crystal; functional; interface energy E_int [J/m^2]
ZnO(0001)/ScAu interface; r2SCAN; -3.18
Si(111)/Er3Si5 interface, with segregated Y; r2SCAN; -0.46
diamond(001)/TiSi2 interface; r2SCAN; 3.58
Zr2Si on Si(110), with segregated Ir; r2SCAN; 0.16
Si(111)/CaAl2 interface; r2SCAN; 0.48
3C-SiC(001)/BeAu interface; r2SCAN; 1.38
InAlAs2(001)/Rh interface; r2SCAN; -0.39
ScIn3 on Ga2AsSb(110); r2SCAN; -0.02
CdTe(110)/IrO2 interface; r2SCAN; -0.13
TiGe2 on AlGaSb2(001); r2SCAN; 1.03
ZnO(10-10)/ScNiGa2 interface; r2SCAN; -1.88
AlGaN2(0001)/MoIr interface; r2SCAN; 2.21